| compound | symmetry | method | result |
|---|---|---|---|
| AuAlSn | P4/nmm | DFT (r2SCAN) | mean atoms-in-molecules (AIM) basin volume for Au 29.2 Å³; mean atoms-in-molecules (AIM) basin volume for Al 7.7 Å³; mean atoms-in-molecules (AIM) basin volume for Sn 23.3 Å³ |
| As₂Cl₉Cs₃ | P3̄m1 | r2SCAN+rVV10 | mean atoms-in-molecules (AIM) basin volume for Cs 36.1 Å³; mean atoms-in-molecules (AIM) basin volume for As 14.0 Å³; mean atoms-in-molecules (AIM) basin volume for Cl 30.6 Å³ |